We ran DFT (HSE06) on NiN2O2F4 in P-1 (start: HSE06) and found that its band gap of the HSE06 run from which G0W0 starts is 2.28 eV.